Computed values

Formula; Space group; System; experimental value; Method; Remark; Static dielectric constant
rhombohedral TlIO3; #160; -; -; r2SCAN; -; 24.3
rhombohedral Ba4SSe3; #166; -; -; PBEsol; -; 14.0
monoclinic MoSrO4; #14; -; MoSrO4 (I41/a): static permittivity 9.49 (ceramic, microwave frequency); r2SCAN; -; 9.1
trigonal TaCaAsO6; #163; -; -; r2SCAN; -; 14.5
monoclinic NbLa2KO6; #12; -; -; r2SCAN; -; 14.6
RhAsSe; P213; +0.75% biaxial strain in the (111) plane; -; PBEsol; -; 26.5
cubic SrGeF6; #225; (111)-plane biaxial strain: -2.4%; -; r2SCAN; -; 4.2
MgCdTe2; Pmc21; -; -; r2SCAN and r2SCAN+rVV10; -; 8.6
trigonal K2GeH6; #164; same cell size and shape as K2SiH6; -; PBEsol; doubtful; 7.9
ZrGe2O6; P-31m; +4.5% shear strain between [11-20] and [0001]; -; PBEsol; -; 23.9
K2Sr2AsP; P-4m2; -; -; r2SCAN; -; 9.1
tetragonal BeZnTe2; #115; -; -; r2SCAN and r2SCAN+rVV10; -; 9.3
monoclinic KH2PO3S; #8; -; -; r2SCAN; -; 5.8
monoclinic Ga2MgSe2Te2; #5; (100)-plane biaxial strain: +1%; -; PBEsol; -; 11.1
Ba3In2O6; I4/mmm; -2% biaxial strain in the (110) plane; -; PBEsol; -; 26.9
SrO2; Pa-3; -; -; r2SCAN; -; 12.2
monoclinic MoNaP2O7; #14; -; -; r2SCAN+U and HSE06; -; 6.9
HfV2O7; Pa-3; -; -; r2SCAN; -; 14.5
rhombohedral HfS2; #166; -; HfS2 (P-3m1): static permittivity 23.1 (in the basal plane, infrared reflectivity); r2SCAN and r2SCAN+rVV10; -; 25.5
tetragonal SnAg2CaS4; #121; -; -; r2SCAN and r2SCAN+rVV10; -; 8.6